First-principles data

HSE06 hybrid DFT predicts that MgTi2(PO4)3 (R-3c) has a volume of the conventional unit cell (hexagonal axes, 108 atoms) of 1308 Å³ and a volume per atom of 12.11 Å³.
r2SCAN meta-GGA predicts that Y₂AuZn₂Sn (P3m1, no. 156) has a volume of the conventional unit cell of 132.2 Å³ and a number of atoms in the cell of 6.
r²SCAN+U predicts that Sr₂Mn(BO₃)₂ (R3̄m, no. 166) has a volume of the conventional unit cell (hexagonal axes) of 392.4 Å³, a number of atoms in the cell of 33 and a volume per atom of 11.89 Å³.
rev-vdW-DF2 predicts that OsHBr₂Cl₄ (C2/m, no. 12) has a volume of the conventional unit cell of 387.2 Å³ and a number of atoms in the cell of 16.
DFT (PBEsol) predicts that In₂BPSb₂ (I4̄m2, no. 119) has a volume of the conventional unit cell (12 atoms) of 305.8 Å³.
r²SCAN+rVV10 predicts that Rb₂Pb₂S₃ (C2/c, no. 15) has a volume of the conventional unit cell (Z = 4) of 893.5 Å³.
vdW-DF3-opt1 predicts that IrSbTe (P2₁3, no. 198) has a volume of the conventional unit cell of 268.5 Å³ and a number of formula units Z of 4.
SG4 gives CaPtSi (P4/nmm, no. 129) a volume of the conventional unit cell of 119.3 Å³, a number of formula units Z of 2 and a volume per atom of 19.88 Å³.
r2SCAN meta-GGA predicts that Ga₂CrTe₄ (P3̄m1, no. 164) has a volume of the conventional unit cell of 213.1 Å³ and a number of atoms in the cell of 7.
r2SCAN meta-GGA gives Cs2SrF4 (Pbam) a volume of the conventional unit cell (Z = 2) of 334.0 Å³ and a volume per atom of 23.86 Å³.
r²SCAN0 predicts that natrotantite (Na₂Ta₄O₁₁) has a volume of the conventional unit cell (hexagonal axes, Z = 6) of 1206 Å³ and a volume per atom of 11.82 Å³.
MACE-MPA-0 (machine-learned potential) gives YScP (I4/mmm) a volume of the conventional unit cell (Z = 4) of 249.0 Å³.
DFT (PBE) gives ZrTiB₄ (Immm, no. 71) a volume of the conventional unit cell of 113.9 Å³, a number of atoms in the cell of 12 and a volume per atom of 9.496 Å³.
SevenNet-l3i5 (machine-learned potential) gives B2 AuCd (Pm3̄m, no. 221) a volume of the conventional unit cell (Z = 1) of 39.29 Å³ and a volume per atom of 19.64 Å³.
r2SCAN meta-GGA predicts that RhIrP (P4₂/mmc, no. 131) has a volume of the conventional unit cell of 84.42 Å³, a number of atoms in the cell of 6 and a volume per atom of 14.07 Å³.
DFT (PBEsol) gives Tm2O2Se (P-3m1) a volume of the conventional unit cell (Z = 1) of 81.97 Å³.
MACE-MPA-0 (machine-learned potential) gives Fe₂AgGa₃ (P4/mmm, no. 123) (remark: doubtful: it relaxed to a cell whose proportions differ from the given one's by over 8%) a volume of the conventional unit cell (Z = 1) of 83.54 Å³ and a volume per atom of 13.92 Å³.
PET-MAD-S 1.6 (machine-learned potential) predicts that SrPd2As2 (I4/mmm) has a volume of the conventional unit cell of 198.7 Å³ and a number of atoms in the cell of 10.
vdW-DF3-opt1 predicts that PtCu₂Al (P4/mmm, no. 123) has a volume of the conventional unit cell of 51.68 Å³ and a number of formula units Z of 1.
vdW-DF2 predicts that LiPtGa₂ (Fm3̄m, no. 225) has a volume of the conventional unit cell (Z = 4) of 271.8 Å³.
DFT (PBEsol) gives K₂LaBrF₄ (P4/mmm, no. 123) a volume of the conventional unit cell (8 atoms) of 160.9 Å³ and a volume per atom of 20.11 Å³.
MACE-MPA-0 (machine-learned potential) predicts that Co₄Cu₃Ag₃Al₄ (P1̄, no. 2) has a volume of the conventional unit cell of 187.5 Å³ and a number of formula units Z of 1.
r2SCAN meta-GGA predicts that Fe₄N₃ (I4/mmm, no. 139) has a volume of the conventional unit cell of 130.3 Å³ and a number of atoms in the cell of 14.
HSE06 hybrid DFT predicts that CuGeBi (F4̄3m, no. 216) has a volume of the conventional unit cell (12 atoms) of 262.4 Å³.
PET-OMat-S (machine-learned potential) gives Pt₃PdGeSi₃ (Pm, no. 6) a volume of the conventional unit cell of 125.2 Å³ and a number of formula units Z of 1.
r2SCAN meta-GGA predicts that BaBi₂O₆ (P3̄1m, no. 162) has a volume of the conventional unit cell of 157.6 Å³, a number of formula units Z of 1 and a volume per atom of 17.51 Å³.
r2SCAN meta-GGA predicts that Zr₄NbNi₅Sn₅ (R3m, no. 160) has a volume of the conventional unit cell (hexagonal axes) of 844.2 Å³ and a number of formula units Z of 3.
r²SCAN+rVV10 gives PdBrCl (P3m1, no. 156) a volume of the conventional unit cell (9 atoms) of 229.0 Å³.
SCAN+rVV10 gives LuScIn₂N₄ (R3̄m, no. 166) a volume of the conventional unit cell (hexagonal axes) of 298.1 Å³, a number of atoms in the cell of 24 and a volume per atom of 12.42 Å³.
PET-OMat-S+D3(BJ) (machine-learned potential) gives ScGaIn₂O₆ (R3, no. 146) a volume of the conventional unit cell (hexagonal axes, Z = 3) of 357.1 Å³ and a volume per atom of 11.90 Å³.
HSEsol gives NiWSe₄ (P2/c, no. 13) a volume of the conventional unit cell (Z = 2) of 218.1 Å³.
r²SCAN+rVV10 predicts that TiTe₄ (P4/mcc, no. 124) has a volume of the conventional unit cell of 292.6 Å³ and a number of atoms in the cell of 10.